Computed values

According to r2SCAN, Fe4Ni [I4/m] has a distance to the convex hull of 11 meV atom⁻¹, a cohesive energy of 4.71 eV/atom, a density of states at the Fermi level of 0.62 per eV per atom, a bare electronic specific heat coefficient γ of 7.35 mJ/(mol K²) and a ρ_calc of 8.07 g/cm^3.
According to r2SCAN, AlYGe2 [I4/mmm] has a distance to the convex hull of 71 meV atom⁻¹, a cohesive energy of 4.36 eV/atom, a density of states at the Fermi level of 0.24 per eV per atom, a bare electronic specific heat coefficient γ of 2.20 mJ/(mol K²) and a ρ_calc of 5.36 g/cm^3.
According to r2SCAN, BaAg3Si [I4mm] has a distance to the convex hull of 55 meV atom⁻¹, a cohesive energy of 3.28 eV/atom, a density of states at the Fermi level of 0.34 per eV per atom, a bare electronic specific heat coefficient γ of 4.05 mJ/(mol K²) and a ρ_calc of 7.00 g/cm^3.
At the r2SCAN level, Ca2ScPt4Al3 [P-4m2] shows a distance to the convex hull of 54 meV atom⁻¹, a cohesive energy of 5.26 eV/atom, a density of states at the Fermi level of 0.55 per eV per atom, a bare electronic specific heat coefficient γ of 12.9 mJ/(mol K²), a ρ_calc of 8.42 g/cm^3 and an E_form (SOC) of -1.074 eV/atom.
According to r2SCAN+rVV10, In3Te4 [C2/m] has a distance to the convex hull of 63 meV atom⁻¹, a cohesive energy of 2.93 eV/atom, a density of states at the Fermi level of 0.23 per eV per atom, a bare electronic specific heat coefficient γ of 3.78 mJ/(mol K²), a ρ_calc of 6.44 g/cm^3 and an E_form (SOC) of -0.362 eV/atom.
According to r2SCAN, AlAgY2 [P4/mmm] has a distance to the convex hull of 10 meV atom⁻¹, a cohesive energy of 4.07 eV/atom, a density of states at the Fermi level of 0.56 per eV per atom, a bare electronic specific heat coefficient γ of 5.24 mJ/(mol K²) and a ρ_calc of 5.46 g/cm^3.
At the r2SCAN level, LaRhN [P42/mmc] shows a distance to the convex hull of 9 meV atom⁻¹, a cohesive energy of 5.73 eV/atom, a density of states at the Fermi level of 0.31 per eV per atom, a bare electronic specific heat coefficient γ of 2.22 mJ/(mol K²) and a ρ_calc of 7.87 g/cm^3.
At the r2SCAN level, MgCoNiIn [F-43m] shows a distance to the convex hull of 105 meV atom⁻¹, a cohesive energy of 3.43 eV/atom, a density of states at the Fermi level of 0.29 per eV per atom, a bare electronic specific heat coefficient γ of 2.76 mJ/(mol K²) and a ρ_calc of 7.31 g/cm^3.
According to r2SCAN, Ca2CuGa7 [P-4m2] has a distance to the convex hull of 10 meV atom⁻¹, a cohesive energy of 3.22 eV/atom, a density of states at the Fermi level of 0.22 per eV per atom, a bare electronic specific heat coefficient γ of 5.1 mJ/(mol K²) and a ρ_calc of 5.54 g/cm^3.
At the r2SCAN level, Al3La2Ge [R-3m] shows a distance to the convex hull of 109 meV atom⁻¹, a cohesive energy of 4.32 eV/atom, a density of states at the Fermi level of 0.47 per eV per atom, a bare electronic specific heat coefficient γ of 6.60 mJ/(mol K²) and a ρ_calc of 5.40 g/cm^3.
At the r2SCAN level, SnAgCu [F-43m] shows a distance to the convex hull of 86 meV atom⁻¹, a cohesive energy of 3.26 eV/atom, a density of states at the Fermi level of 0.34 per eV per atom, a bare electronic specific heat coefficient γ of 2.43 mJ/(mol K²), a ρ_calc of 8.39 g/cm^3 and an E_form (SOC) of 0.088 eV/atom.
At the r2SCAN level, Rh7Tb4Sb6 [Im-3m] (remark: 4f levels left out) shows a distance to the convex hull of 0.0 meV atom⁻¹, a density of states at the Fermi level of 0.47 per eV per atom, a bare electronic specific heat coefficient γ of 18.9 mJ/(mol K²), a ρ_calc of 10.34 g/cm^3 and an E_form (SOC) of -0.965 eV/atom.
According to r2SCAN, Al24Pd9Sc4 [P-1] has a distance to the convex hull of 0.0 meV atom⁻¹, a cohesive energy of 4.48 eV/atom, a density of states at the Fermi level of 0.22 per eV per atom, a bare electronic specific heat coefficient γ of 19.2 mJ/(mol K²) and a ρ_calc of 4.88 g/cm^3.
According to r2SCAN+rVV10, TiCe2Cs2S6 [C2/m] has a distance to the convex hull of 96 meV atom⁻¹, a cohesive energy of 4.96 eV/atom, a density of states at the Fermi level of 0.76 per eV per atom, a bare electronic specific heat coefficient γ of 19.7 mJ/(mol K²) and a ρ_calc of 3.90 g/cm^3.
At the r2SCAN level, Pa4H15 [I-43d] shows a distance to the convex hull of 0.0 meV atom⁻¹, a cohesive energy of 3.59 eV/atom, a density of states at the Fermi level of 0.27 per eV per atom, a bare electronic specific heat coefficient γ of 12.3 mJ/(mol K²), a ρ_calc of 9.06 g/cm^3 and an E_form (SOC) of -0.410 eV/atom.
At the r2SCAN+rVV10 level, Zr2UK2Se6 [C2/m] shows a distance to the convex hull of 27 meV atom⁻¹, a cohesive energy of 4.88 eV/atom, a density of states at the Fermi level of 0.35 per eV per atom, a bare electronic specific heat coefficient γ of 9.1 mJ/(mol K²), a ρ_calc of 5.11 g/cm^3 and an E_form (SOC) of -1.601 eV/atom.
At the r2SCAN level, Sn2Sr3Si2 [Immm] shows a distance to the convex hull of 89 meV atom⁻¹, a cohesive energy of 3.58 eV/atom, a density of states at the Fermi level of 0.51 per eV per atom, a bare electronic specific heat coefficient γ of 8.47 mJ/(mol K²), a ρ_calc of 4.44 g/cm^3 and an E_form (SOC) of -0.547 eV/atom.
According to r2SCAN, Ni3Y4C5 [C2/m] has a distance to the convex hull of 48 meV atom⁻¹, a cohesive energy of 6.13 eV/atom, a density of states at the Fermi level of 0.44 per eV per atom, a bare electronic specific heat coefficient γ of 12.5 mJ/(mol K²) and a ρ_calc of 5.61 g/cm^3.
At the r2SCAN level, Ni2CoZr8 [I4/mmm] shows a distance to the convex hull of 114 meV atom⁻¹, a cohesive energy of 5.52 eV/atom, a density of states at the Fermi level of 0.86 per eV per atom, a bare electronic specific heat coefficient γ of 22.3 mJ/(mol K²) and a ρ_calc of 6.89 g/cm^3.
At the r2SCAN level, PdRh2Sc4 [R-3m] shows a distance to the convex hull of 36 meV atom⁻¹, a cohesive energy of 5.30 eV/atom, a density of states at the Fermi level of 0.51 per eV per atom, a bare electronic specific heat coefficient γ of 8.47 mJ/(mol K²) and a ρ_calc of 6.19 g/cm^3.
At the r2SCAN level, Au5CuGe [C2/c] shows a distance to the convex hull of 89 meV atom⁻¹, a cohesive energy of 3.49 eV/atom, a density of states at the Fermi level of 0.30 per eV per atom, a bare electronic specific heat coefficient γ of 5.04 mJ/(mol K²), a ρ_calc of 15.23 g/cm^3 and an E_form (SOC) of 0.069 eV/atom.
According to r2SCAN, CaGa3B4O12 [R32] has a distance to the convex hull of 62 meV atom⁻¹, a cohesive energy of 5.88 eV/atom, a density of states at the Fermi level of 0.20 per eV per atom, a bare electronic specific heat coefficient γ of 9.6 mJ/(mol K²) and a ρ_calc of 4.14 g/cm^3.
According to r2SCAN, Ag2Ga5Al4 [C2/m] has a distance to the convex hull of 130 meV atom⁻¹, a cohesive energy of 3.00 eV/atom, a density of states at the Fermi level of 0.33 per eV per atom, a bare electronic specific heat coefficient γ of 8.5 mJ/(mol K²) and a ρ_calc of 5.79 g/cm^3.
At the r2SCAN level, RuMoZr2 [P4/mmm] shows a distance to the convex hull of 98 meV atom⁻¹, a cohesive energy of 6.14 eV/atom, a density of states at the Fermi level of 0.78 per eV per atom, a bare electronic specific heat coefficient γ of 7.36 mJ/(mol K²) and a ρ_calc of 8.79 g/cm^3.
At the r2SCAN level, Ti3In2S6 [P-1] shows a distance to the convex hull of 58 meV atom⁻¹, a cohesive energy of 4.58 eV/atom, a density of states at the Fermi level of 0.30 per eV per atom, a bare electronic specific heat coefficient γ of 7.7 mJ/(mol K²) and a ρ_calc of 3.75 g/cm^3.
At the r2SCAN level, Cu8Ge2As [Immm] shows a distance to the convex hull of 81 meV atom⁻¹, a cohesive energy of 3.73 eV/atom, a density of states at the Fermi level of 0.25 per eV per atom, a bare electronic specific heat coefficient γ of 6.6 mJ/(mol K²) and a ρ_calc of 8.35 g/cm^3.
At the r2SCAN level, Y3Ce5N8 [R-3m] shows a distance to the convex hull of 18 meV atom⁻¹, a cohesive energy of 6.19 eV/atom, a density of states at the Fermi level of 0.74 per eV per atom, a bare electronic specific heat coefficient γ of 28.0 mJ/(mol K²) and a ρ_calc of 7.11 g/cm^3.
According to r2SCAN, Ti8C3Sb2N3 [P-3m1] has a distance to the convex hull of 92 meV atom⁻¹, a cohesive energy of 6.17 eV/atom, a density of states at the Fermi level of 0.52 per eV per atom, a bare electronic specific heat coefficient γ of 19.5 mJ/(mol K²), a ρ_calc of 6.02 g/cm^3 and an E_form (SOC) of -1.180 eV/atom.
According to r2SCAN, CoLa2Ge2 [C2/m] has a distance to the convex hull of 80 meV atom⁻¹, a cohesive energy of 4.75 eV/atom, a density of states at the Fermi level of 0.59 per eV per atom, a bare electronic specific heat coefficient γ of 6.90 mJ/(mol K²) and a ρ_calc of 6.84 g/cm^3.
At the r2SCAN level, Zn5Au7Ca [Imm2] shows a distance to the convex hull of 11 meV atom⁻¹, a cohesive energy of 2.93 eV/atom, a density of states at the Fermi level of 0.29 per eV per atom, a bare electronic specific heat coefficient γ of 8.7 mJ/(mol K²), a ρ_calc of 13.06 g/cm^3 and an E_form (SOC) of -0.367 eV/atom.
At the r2SCAN level, AlLa3Ge [Fmmm] shows a distance to the convex hull of 44 meV atom⁻¹, a cohesive energy of 4.46 eV/atom, a density of states at the Fermi level of 0.55 per eV per atom, a bare electronic specific heat coefficient γ of 6.50 mJ/(mol K²) and a ρ_calc of 5.99 g/cm^3.
According to r2SCAN, RuNb5Ti2 [Pbam] has a distance to the convex hull of 73 meV atom⁻¹, a cohesive energy of 6.12 eV/atom, a density of states at the Fermi level of 1.20 per eV per atom, a bare electronic specific heat coefficient γ of 22.64 mJ/(mol K²) and a ρ_calc of 8.06 g/cm^3.